DFT results

* rhombohedral BaAu$_{12}$Ga$_{6}$ in R$\bar{3}$m: DFT (r2SCAN) energy above the hull (EAH) 79 meV/atom, cohesive energy 3.40 eV atom⁻¹, DOS at the Fermi level 0.30 per eV per atom, γ$_{band}$ 13.5 mJ/(mol K²), density ρ 13.14 g/cm3, energy of formation including the spin-orbit interaction -0.237 eV atom⁻¹